Simulation summary

* intermetallic V₆PtGa (Amm2, no. 38): r²SCAN total magnetic moment 0.05 μB/formula unit
* beryllium orthosilicate (R3̄, no. 148): r²SCAN total magnetic moment 0.00 μB/formula unit
* chromium silicon tritelluride (R3̄, no. 148): r2SCAN+rVV10 total magnetic moment 3.0 μB/formula unit
* LaFeC₂ (lanthanum iron carbide) (Amm2, no. 38): r²SCAN total magnetic moment 0.00 μB/formula unit
* intermetallic Co₃AlCu₃ (Imm2, no. 44): LDA (remark: another spin order may be lower) total magnetic moment 4.08 μB/formula unit
* CrNiTe₂ (chromium nickel telluride) (P3̄m1, no. 164): PBE (remark: another spin order may be lower) total magnetic moment 2.67 μB/formula unit
* intermetallic LiPtPb₄ (I4/mcm, no. 140): r²SCAN total magnetic moment 0.00 μB/formula unit
* AgPtAuO₄ (silver platinum gold oxide) (P2/m, no. 10): r²SCAN total magnetic moment 0.00 μB/formula unit
* copper(II) metaborate (I4̄2d, no. 122): r2SCAN+rVV10 total magnetic moment 0.67 μB/formula unit
* CrAu5 (C2/m): r²SCAN total magnetic moment 0.00 μB/formula unit
* Ge₆Sb (R3̄m, no. 166): r²SCAN total magnetic moment 0.00 μB/formula unit
* Co2GaSn (Fm-3m): r²SCAN total magnetic moment 1.5 μB/formula unit